Q: What does GW (G₀W₀@r2SCAN) give for Co2NbYSb2 (space group Pmn21)?
A: The calculated band gap Eg is 1.07 eV.

Task: estimate the r2SCAN+rVV10 result for YSrTe2 (space group R-3m).
Answer: unscreened Drude plasma frequency ħω_p 3.92 eV, minimum unscreened ħω_p over polarizations 3.26 eV, lowest plasmon energy 1.61 eV, width of the transparent window on the high-energy side of the plasmon 0.00 eV, total solar absorptance of an opaque surface 64 % and visible light transmittance of a 10 nm film 83 %

Q: What does r2SCAN with HSE06 band edges give for NbB deposited on GaN (10-10) (remark: this method failed its lab check)?
A: The electron injection barrier is 0.85 eV and the hole injection barrier is 2.30 eV.

Q: What does r²SCAN give for a (111)-oriented Co21Mn2B6 surface (space group Fm-3m) (outermost layer Co, subsurface Mn)?
A: The WF is 4.63 eV.

Q: What does r²SCAN give for SrB2S4 (space group Cccm)?
A: The shortest B–S bond length is 1.93 Å and the shortest Sr–S bond length is 3.09 Å.

Task: estimate the r²SCAN result for Mn5CrTa6 (space group Cmmm).
Answer: electron spin polarisation at εF -43 %

Task: estimate the r²SCAN result for ZnPt3V2 (space group P4/mmm) (-1.5% [001] uniaxial strain).
Answer: lowest zone-centre optic mode frequency (negative when imaginary) 69.04 cm-1

Task: estimate the r2SCAN+rVV10 result for C12H12CoO6 (space group P21/c).
Answer: energy above hull (E_hull) 164 meV atom⁻¹, cohesive energy per atom 5.06 eV atom⁻¹ and calculated density 1.79 g/cm^3

Task: estimate the r²SCAN result for ZnY4Sb (space group F-43m).
Answer: Bader volume averaged over Y sites 21.8 Å3, Bader volume averaged over Zn sites 35.9 Å3 and Bader volume averaged over Sb sites 40.7 Å3

Q: What does r²SCAN give for W5Nb4 (space group I4/mmm)?
A: The calculated density is 14.25 g/cm^3 and the density of states at the Fermi level is 0.533 per eV per atom.

Q: What does r²SCAN give for Zr2Ti3Ni2 (space group C2/m)?
A: The volume is 17.0 Å³/atom.

Task: estimate the r2SCAN+rVV10 result for Bi2La3Se (space group Immm).
Answer: shortest La–Se bond length 3.15 Å and shortest La–Bi bond length 3.24 Å